## tetragonal AlMn3Cr2 (P4/mmm), (001)-plane biaxial strain: +3%
DFT (r2SCAN) results
remark: doubtful
lowest optical phonon at the zone centre (negative if imaginary): 78.77 cm⁻¹

## KCa(NH2)3 (P21/c)
DFT (r2SCAN) results
electron Frohlich coupling: 3.50
electron polaron binding: 142 meV
electron polaron mass: 1.0 m_e
hole Frohlich coupling: 8.49
mean longitudinal polar phonon: 39 meV